First-principles data

rVV10 predicts that indium monoselenide (InSe) (C2/m) has a highest zone-centre vibration of the computed cell of 213.7 cm⁻¹.
DFT-PBEsol gives A15 Mo<sub>3</sub>Pt a highest zone-centre vibration of the computed cell of 259.6 cm⁻¹, a Poisson's ratio (Hill average) of 0.354, a longitudinal speed of sound in a polycrystal of 5.617 km/s, a transverse speed of sound in a polycrystal of 2.667 km/s and an elastic Debye temperature of 360.8 K.
DFT-PBEsol predicts that Be<sub>2</sub>CdS<sub>2</sub>Se<sub>2</sub>Te<sub>2</sub>Zn<sub>3</sub> (P1) has a highest zone-centre vibration of the computed cell of 492.7 cm⁻¹ and an energy of mixing from Be2Zn3CdSe4Te2 and Be2Zn3CdS4Te2 in the P1 structure of 11.45 meV/atom.
SevenNet-0 (machine-learned potential) predicts that K2Ba2GaBO6 (Cm) has a highest zone-centre vibration of the computed cell of 1149 cm⁻¹.